{"formula": "SnCs₂Se₄", "sg": "C2/m, No. 12", "xc": "r2SCAN+rVV10", "mean Bader atomic volume of cesium [Å3]": 39.9, "mean Bader atomic volume of tin [Å3]": 21.5, "mean Bader atomic volume of selenium [Å3]": 39.7}
{"formula": "Ba₂H₃I", "sg": "P3̄m1, No. 164", "case": "(101̄0) surface, a half-occupied layer of HI termination above BaH", "xc": "r2SCAN meta-GGA", "calculated electronic band gap of the surface [eV]": 2.56}